First-principles data

| Formula | Symmetry | System | Method | Remark | Result |
|---|---|---|---|---|---|
| orthorhombic cobalt chromium fluoride (CoCrF$_{5}$) | Immm | - | HSE06 | - | calculated smallest direct gap 4.93 eV |
| rhombohedral lithium niobite(11-20) surface | R3m | 10.1 Å slab | r2SCAN+D3(BJ) | - | surface energy σ 2.82 J/m² |
| MgGa2Se2S2 | R-3m | holes | HSE06+SOC | - | absolute Seebeck coefficient S(T = 600 K) at doping level N = 1e+18 cm⁻³ 731 uV/K; absolute Seebeck coefficient S(T = 600 K) at doping level N = 1e+19 cm⁻³ 533 uV/K; absolute Seebeck coefficient S(T = 600 K) at doping level N = 1e+20 cm⁻³ 337 uV/K; absolute Seebeck coefficient S(T = 600 K) at doping level N = 1e+21 cm⁻³ 149 uV/K |
| tetragonal calcium cobalt germanide (CaCo$_{2}$Ge$_{2}$) | I4/mmm | - | r²SCAN | - | density of states at the Fermi energy 0.35 per eV per atom |
| Nb on an AlGaSb$_{2}$ (110) substrate | - | - | r2SCAN with HSE06 band edges | this method failed a lab check: a barrier's change between two contacts on one III–V crystal; this method failed a lab check: a barrier's change between two nitrides or other such compounds on Si or Ge | n-type barrier height 0.29 eV; p-type barrier height 0.55 eV |
| CaThH4 | P4/mmm | spin-orbit: if heavy | the Boltzmann equation for a metal (on r2SCAN's electron-phonon coupling, with PBEsol's spin-orbit correction) | - | resistivity due to phonon scattering at room temperature, calculated with the r2SCAN functional and any correction for spin-orbit interaction 22.65 uOhm cm; ρ$_{ph}$(300 K) along the best-conducting direction (r2SCAN, SOC-corrected where applicable) 17.49 uOhm cm; r2SCAN electrical resistivity anisotropy ratio (max/min, including any SOC correction) 1.52; conduction-electron mean free path at room temperature calculated with r2SCAN plus any correction for spin-orbit interaction 10.8 nm; Drude relaxation time at room temperature (r2SCAN, with any spin-orbit correction) 15.6 fs; ρ(300 K) for 8 nm × 8 nm wire (r2SCAN, SOC-corrected where applicable) 26.1 uOhm cm |
| Bi$_{2}$O$_{2}$Se (101) [I4/mmm]/SrMg$_{2}$As$_{2}$ (0001) [P-3m1] interface, coincidence cell 2 | - | - | r2SCAN+rVV10 with HSE06 band edges | - | valence-band edge of Bi$_{2}$O$_{2}$Se above that of SrMg$_{2}$As$_{2}$ -0.771 eV; conduction-band edge of Bi$_{2}$O$_{2}$Se above that of SrMg$_{2}$As$_{2}$ -1.68 eV |
| tetragonal intermetallic LaCePd$_{6}$ | P4/mmm | - | r²SCAN | - | NN Ce–Pd separation 2.91 angstrom; Pd–Pd nearest-neighbor distance 2.91 angstrom; NN La–Pd separation 2.95 angstrom |